Calculated properties

- Ba5Ga4Se10 (Fmm2): r2SCAN meta-GGA r2SCAN gap without the coupling 2.35 eV
- KNa2TlCl4 (P2/m): r2SCAN meta-GGA r2SCAN gap without the coupling 3.96 eV
- GeIrTe (P21): r2SCAN meta-GGA r2SCAN gap without the coupling 0.74 eV
- C12H16O3S (P21): r2SCAN meta-GGA r2SCAN gap without the coupling 3.96 eV
- PbS3O10 (Pbcn): r2SCAN meta-GGA r2SCAN gap without the coupling 5.60 eV
- SrZnOSe (Cmc21): r2SCAN meta-GGA r2SCAN gap without the coupling 2.63 eV
- Na2UO4 (Pbca): r2SCAN meta-GGA r2SCAN gap without the coupling 2.34 eV